First-principles data

Crystal & Symmetry & Case & Method & Calculated smallest direct gap [eV] \\
\hline
Br1 Lu1 Mo1 O4 & No. 2 & - & DFT-r2SCAN & 2.447 \\
SiGeO4 & Cc & +0.8% biaxial strain in the (001) plane & PBEsol+D3 & 4.755 \\
Cd1 F6 Zr1 & No. 225 & - & DFT-HSE06 & 8.609 \\
As1 Au1 Cs2 & No. 63 & under biaxial strain of +1.5% in the (001) plane, other dimensions fixed & DFT-r2SCAN & 1.261 \\
Rb2AuCuSe2 & C2/m & +1% uniaxial strain along [001] & DFT-HSE06 & 2.420 \\
Cs4 F5 Tl1 & No. 79 & - & DFT-HSE06 & 5.990 \\
double perovskite LiBa$_{2}$O$_{6}$I & - & - & DFT (LDA) & 1.416 \\
Ir1 Rb1 S2 & No. 164 & fixed KIrS$_{2}$ cell & DFT (LDA) & 1.414 \\